First-principles data

Within r2SCAN+rVV10, ZnPt3O8 [R-3m, No. 166] is found to have a NN Pt–O separation of 1.98 angstrom and a NN Zn–O separation of 2.08 angstrom.
Cs2SrU2O7 [I4/mmm] was studied in HSE06, where its maximum magnitude of the atomic-sphere moment μ(U) equals 0.83 μ_B.
TaNb2Rh5 [Pbam] was studied in r2SCAN, where its reflectance trough wavelength equals 560 nm and its reflectivity at the dip wavelength equals 56 %.
Within PBEsol, NbMoB2 [Pmc21, No. 26] is found to have a bulk resistivity at room temperature of 22.8 μΩ-cm.
The (Hf(La)–O(i)) defect complex in hexagonal La2O3 [P-3m1, No. 164] was studied in r2SCAN, where its metastable trap level Et − Ev (0/+) equals 1.43 eV, its metastable trap level Et − Ev (-/0) equals 0.75 eV and its metastable trap level Et − Ev (2-/-) equals 4.38 eV.
a film of KCl(100) [Fm-3m] on Na2S(110) [Fm-3m] was studied in r2SCAN+rVV10, where its ideal work of separation equals 0.464 J/m2, its shortest nearest-neighbor distance across the interface equals 2.88 angstrom and its interfacial dipole energy equals -0.779 eV.
Within r2SCAN+U, perovskite Mn2FeSbO6 (T/K = 600) is found to have a phonon frequency below which 50% of the heat is carried of 66 cm-1 and a phonon frequency below which 90% of the heat is carried of 293 cm-1.
Within r2SCAN+U, triclinic NiV2O6 is found to have a calculated dE_g^dir/d ln V of 3.50 eV, a slope of ln(magnetic moment) vs. ln(volume) of -0.09 and a B of 105 GPa.
a film of NbBO4(110) [I41/amd] on TiO2(101) [P42/mnm] was studied in r2SCAN+rVV10, where its ideal work of separation equals 2.09 J/m2, its shortest nearest-neighbor distance across the interface equals 1.85 angstrom and its interfacial dipole energy equals 1.22 eV.
Mg2Cd2Hg2TeS5 [C2, No. 5] was studied in PBEsol, where its longitudinal sound velocity vl (polycrystalline) equals 3.811 km/s, its speed of sound (shear waves, polycrystal) equals 1.739 km/s and its elastic-constant Debye temperature TD equals 197.9 K.
Within r2SCAN+rVV10, Na4MgSi2Te6 [C2, No. 5] is found to have a bulk modulus B of 26 GPa.
Within r2SCAN, inverse perovskite Sr3GeO [Pnma, No. 62] is found to have an E_form of -1.61 eV/atom.
Within GW (G0W0@r2SCAN), Zn2SnGeN4 [Pmn21, No. 31] is found to have a QP renormalization factor Z_VBM of 0.76 and a quasiparticle renormalization factor Z at the CBM of 0.80.
SrAgW2O8 [P-1, No. 2] was studied in r2SCAN, where its electric field gradient Vzz at Ag equals -2.50 ×10²¹ V/m², its Ag quadrupolar asymmetry parameter ηQ equals 0.97, its electric field gradient Vzz at Sr equals 8.72 ×10²¹ V/m², its Sr quadrupolar asymmetry parameter ηQ equals 0.44, its abs(CQ) for Sr equals 64.3 MHz and its highest NQR transition frequency for Sr equals 10.5 MHz.
NaLiHg2Cl6 [R-3, No. 148] was studied in r2SCAN+rVV10, where its me* (∥ ab) equals 0.51 m_0 and its conduction-band effective mass along c equals 0.77 m_0.
Within PET-OMat-S (machine-learned potential), SnPb3SSe3 [R3m, No. 160] is found to have a second-order elastic constant C44 of 37.54 GPa, a Poisson's ratio (Hill) of 0.287, a longitudinal sound velocity vl (polycrystalline) of 3.271 km/s, a speed of sound (shear waves, polycrystal) of 1.787 km/s and an elastic-constant Debye temperature TD of 193.8 K.
Within HSE06, Cu4ScInAl2S4Se4 [C2, No. 5] is found to have an energy relative to the composition-weighted average of Cu2InAlS2Se2 and Cu2ScAlS2Se2 in their C2 forms of 0.298 meV/atom.
K2Li(NH2)3 [P42/m] was studied in r2SCAN, where its u_rms of K along c at 298 K equals 0.165 angstrom, its K RMS displacement ⊥ c at 298 K equals 0.153 angstrom, its u_rms of Li along c at 298 K equals 0.157 angstrom, its Li RMS displacement ⊥ c at 298 K equals 0.147 angstrom, its u_rms of N along c at 298 K equals 0.160 angstrom and its N RMS displacement ⊥ c at 298 K equals 0.156 angstrom.
rock-salt CaO [Fm-3m, No. 225] (biaxially strained by -1.2% in the (110) plane) was studied in HSE12 (remark: doubtful), where its average electron effective mass equals 0.53 m_0. Experimentally, unstrained CaO (phase not stated) has an electron mass of 0.5 m_e (700 K, Hall mobility).
Within r2SCAN, La12Co6Sb [Im-3, No. 204] is found to have a total spin moment M_spin with spin–orbit coupling (SOC) of 0.70 μB per formula unit.
Ba2NiTe3O12 [R-3m, No. 166] was studied in r2SCAN+U shifted to the HSE06 gap, where its long-wavelength index of refraction equals 1.92, its ion-clamped dielectric constant equals 3.67, its refractive index n (λ = 589 nm) equals 1.96, its Δn(λ → ∞) equals 0.063, its birefringence Δn at 589 nm equals 0.071 and its Abbe value equals 27.
Within PBEsol, BaCuTiTe3 [Cmcm, No. 63] is found to have an E_form of -0.86 eV/atom.
Within r2SCAN, MgCoIn [P42/mmc, No. 131] is found to have a mass per unit volume of 5.81 g cm⁻³, a formation energy with respect to competing phases of 98 meV/atom, a cohesive energy of the solid of 2.94 eV/atom and a density of states at the Fermi level of 0.08 per eV per atom.
wurtzite-derived ZnSiN2 was studied in r2SCAN, where its u_rms(Zn) along a at 298 K equals 0.068 angstrom, its rms displacement of Zn along the b axis at 298 K equals 0.065 angstrom, its u_rms of Zn along c at 298 K equals 0.066 angstrom, its u_rms(Si) along a at 298 K equals 0.051 angstrom, its rms displacement of Si along the b axis at 298 K equals 0.051 angstrom and its u_rms of Si along c at 298 K equals 0.051 angstrom.